NaAc2WO6 (space group R-3) by r2SCAN with spin–orbit coupling -> magnetic polarization J (spin only) 0.08 T
Co2Ni3Cu (space group P4/mmm) by r2SCAN with spin–orbit coupling -> magnetic polarization J (spin only) 1.04 T